| Formula | Symmetry | Method | Remark | Result |
|---|---|---|---|---|
| Sb3Te2S2 | C2/m | r2SCAN+rVV10 | - | total magnetic moment 0.00 μB per formula unit |
| tungsten triboride | P63/mmc | r²SCAN | - | total spin moment 0.00 μB/formula unit |
| Ba5Sr4In4 | Cm | r²SCAN | - | total spin moment per formula unit 0.00 μB |
| barium hexafluoroplumbate(IV) | P-1 | r²SCAN | - | total magnetic moment 0.00 μB/formula unit |
| CaCu3O4 | Cmmm | optB88-vdW | - | magnetic moment per formula unit 0.46 μB |
| VPt7 | Fm-3m | LAK | doubtful; another spin order may be lower | net magnetic moment 1.16 μB per formula unit |
| Hg3NbF6 | P-31m | rev-vdW-DF2 | - | total magnetic moment per formula unit 0.00 μB |
| Eu3Ir4Ge16 | I4/mmm | PBE+U | another spin order may be lower | magnetic moment per formula unit 6.85 μB |
| KCu2VCl8 | P-1 | r2SCAN+rVV10 | - | total spin moment per formula unit 0.00 μB |
| KVBr3 | P63/mmc | r2SCAN+U+rVV10 | - | net moment 0.00 μB per formula unit |
| Ra2Si | Pnma | HSE06 | - | net magnetic moment 0.00 μB/formula unit |
| Cs2AuSbCl6 | Fm-3m | r2SCAN+rVV10 | - | net moment per formula unit 0.00 μB |
| HfNiSn | P42/mmc | r²SCAN | - | total magnetic moment per formula unit 0.00 μB |
| NaLi5Sn4 | R3m | r²SCAN | - | total spin moment 0.00 μB/formula unit |
| LaCe3Y2N6 | C2/m | r²SCAN | - | magnetic moment 0.00 μB per formula unit |
| InSn4Te5 | R-3m | r²SCAN | - | magnetic moment 0.00 μB per formula unit |
| CoPt3 | P4/mmm | PBEsol | - | total spin moment 2.80 μB/formula unit |
| dilithium sulfate | Fddd | PBEsol | - | net moment per formula unit 0.00 μB |
| TlBiO2 | C2/c | r2SCAN+rVV10 | - | net moment 0.00 μB/formula unit |
| HfMo2CrN4 | P3m1 | r²SCAN | another spin order may be lower | magnetic moment 2.62 μB/formula unit |
| Fe3CoNi3 | Cm | LDA | another spin order may be lower | magnetic moment per formula unit 10.76 μB |
| iron digermanide | I4/mcm | PBEsol | other calculations of this phase find no net moment | magnetic moment per formula unit 1.06 μB |
| Be2SeS | P-4m2 | r2SCAN+rVV10 | - | total magnetic moment per formula unit 0.00 μB |
| alpha-FePO4 | P3121 | PBE | not the ground state | total spin moment 5.00 μB/formula unit |
| Ti6Ga2C | Fm-3m | mBEEF | - | magnetic moment 3.27 μB/formula unit |
| V2BeB6 | P6/mmm | r²SCAN | - | magnetic moment 0.00 μB/formula unit |
| Ba2Cu3O5 | Cmmm | r²SCAN | - | net magnetic moment 0.00 μB per formula unit |
| Fe3RuGa2 | P1 | PBEsol | doubtful: it relaxed to a cell whose proportions differ from the given one's by over 8%; another spin order may be lower | net magnetic moment per formula unit 7.14 μB |
| Hf2SnN MAX phase | - | PBEsol | - | total spin moment 0.00 μB per formula unit |
| LiCrRhO4 | Imma | PBE+U | another spin order may be lower | net moment 2.04 μB/formula unit |
| CsLiMgI4 | I222 | r2SCAN+rVV10 | - | net magnetic moment per formula unit 0.00 μB |
| YHfF7 | Ama2 | r²SCAN | - | total spin moment 0.00 μB per formula unit |